Computed values

Compound & Space group & Theory & Result \\
\hline
MnMo$_{7}$ & No. 229 & r2SCAN & cell volume V 245.6 Å³; number of formula units Z 2; volume per atom 15.35 Å³ \\
SnCo$_{5}$Fe$_{2}$Mn$_{2}$ & No. 166 & PBE & volume of the conventional unit cell (hexagonal axes, 30 atoms) 372.0 Å³ \\
Zn$_{2}$Hf$_{3}$ & No. 123 & PET-MAD-S 1.6 (machine-learned potential) & unit cell volume 186.2 Å³; number of atoms in the cell 10; volume per atom 18.62 Å³ \\
Nb$_{4}$C$_{2}$SiGe & No. 187 & PBEsol & unit-cell volume 110.8 Å³; number of atoms in the cell 8 \\
Mg2SiGeO6 & Cm & PBE & unit-cell volume 199.2 Å³; number of formula units Z 2 \\
Cs2RbK3TeS2Se3 & P1 & LDA & unit cell volume (12 atoms) 416.8 Å³ \\
Al$_{2}$HgSe$_{2}$ & No. 166 & r2SCAN+rVV10 & unit cell volume (hexagonal axes) 389.7 Å³; number of formula units Z 3 \\
brookite (titanium dioxide) & - & PET-OMat-S (machine-learned potential) & unit cell volume (24 atoms) 264.8 Å³; volume per atom 11.03 Å³ \\
PbHf$_{2}$Sr$_{3}$O$_{9}$ & No. 164 & PBEsol & cell volume (Z = 1) 213.1 Å³ \\
Ti$_{2}$ZrMoSi$_{4}$ & No. 47 & WC & volume of the unit cell (8 atoms) 121.4 Å³; volume per atom 15.18 Å³ \\
Ga$_{16}$Ni$_{7}$Ti$_{6}$ & No. 225 & PBEsol & cell volume V 1606 Å³; number of formula units Z 4 \\
AuAgRh$_{2}$P$_{4}$O$_{16}$ & No. 12 & MACE-MPA-0 (machine-learned potential) & unit cell volume (Z = 2) 631.4 Å³ \\
Pb$_{3}$Sr & No. 221 & SCAN & unit cell volume (4 atoms) 122.9 Å³ \\
Bi$_{3}$InTl$_{2}$ & No. 123 & PBEsol & cell volume 175.7 Å³; number of atoms in the cell 6 \\
K$_{2}$Mn(SO$_{4}$)$_{2}$·4H$_{2}$O & No. 2 & r2SCAN+U & cell volume V 566.5 Å³; number of atoms in the cell 50 \\
Tl2PdBr3F & Amm2 & r2SCAN+rVV10 & cell volume (14 atoms) 393.4 Å³ \\
ReSTe & No. 2 & rVV10 & volume of the conventional unit cell 273.8 Å³; number of formula units Z 4 \\
Ta$_{2}$CSe$_{2}$ & No. 12 & HSE06+D3(BJ) & volume of the unit cell (10 atoms) 162.3 Å³ \\
demicheleite-(I) (bismuth sulfoiodide) & - & r2SCAN & cell volume V 393.4 Å³; number of atoms in the cell 12 \\
Ru3Si & Fm-3m & r2SCAN & conventional cell volume (Z = 4) 217.2 Å³; volume per atom 13.57 Å³ \\
Ba4Zr4O11 & P4/mmm & r2SCAN & cell volume (Z = 1) 297.5 Å³ \\
ZnLaSbO & No. 129 & SCAN & cell volume (8 atoms) 169.0 Å³ \\
Ga$_{3}$KO$_{5}$ & No. 19 & r2SCAN & cell volume 522.7 Å³; number of formula units Z 4 \\
CuPS & No. 62 & r2SCAN & volume of the conventional unit cell 207.6 Å³; number of formula units Z 4 \\
ilmenite-type manganese metagermanate & No. 148 & r2SCAN & conventional cell volume (hexagonal axes, 30 atoms) 312.3 Å³ \\
Zn$_{3}$MgS$_{2}$Se$_{2}$ & No. 160 & PBEsol & unit-cell volume (hexagonal axes) 518.8 Å³; number of formula units Z 3; volume per atom 21.62 Å³ \\
Sb (antimony) & No. 225 & r2SCAN & cell volume V 108.4 Å³; number of atoms in the cell 4 \\
ZnCo3N & Pm-3m & PBEsol & cell volume V (Z = 1) 49.98 Å³; volume per atom 9.997 Å³ \\
Al$_{2}$CoFe & No. 225 & PW91 & cell volume 187.8 Å³; number of atoms in the cell 16 \\
ZrTiN2 & P-6m2 & r2SCAN+D3(BJ)-ATM & cell volume V (4 atoms) 42.85 Å³ \\
CaSr$_{3}$As$_{2}$H$_{2}$ & No. 69 & PBEsol & conventional cell volume 785.0 Å³; number of formula units Z 4 \\
Sr3CoMnO7 & I4mm & r2SCAN & unit-cell volume (24 atoms) 291.8 Å³ \\